Computed values

Ag4IrCu (space group I422) / rev-vdW-DF2 / volume of the unit cell (12 atoms): 202.4 Å³
NiCu4 (space group R-3m) / GGA-PBEsol / volume of the unit cell (hexagonal axes, 15 atoms): 166.6 Å³